First-principles data

| Compound | Symmetry | Theory | Remark | Result |
|---|---|---|---|---|
| SrCuSbTe3 | P21/m | r2SCAN+rVV10 shifted to the HSE06 gap | - | calculated excess of the optical onset over the energy gap 0.46 eV; direct optical absorption onset E_onset at 10 μm⁻¹ 2.04 eV; absorption coefficient at 589 nm from direct transitions 12 per μm; ideal PCE at 0.5 μm absorber thickness (direct transitions only) 20.0 % |
| Ba2Pt12Ga7 | P-6 | DFT (r2SCAN) | - | average QTAIM charge of Ba 1.30 e; average QTAIM charge of Pt -0.66 e; average QTAIM charge of Ga 0.76 e |
| TiAlN2 (001) [rock salt (100)]/rhombohedral indium monoselenide (0001) interface | - | r2SCAN+rVV10 | this method failed a lab check: work of separation | work per unit area to separate the interface into two free surfaces 0.945 J m⁻² |
| Ac2H2SeS | P-3m1 | DFT (r2SCAN) | - | distance between the nearest actinium and hydrogen atoms 2.46 Å; distance between the nearest hydrogen and sulfur atoms 3.13 Å; distance between the nearest actinium and selenium atoms 3.23 Å |